Computed values

Within r²SCAN-L, Mg6SeS2Te3 (P31m) is found to have a ΔE_mix vs. P3m1 Mg₂SeTe and P3m1 Mg₂STe of -1.568 meV atom⁻¹.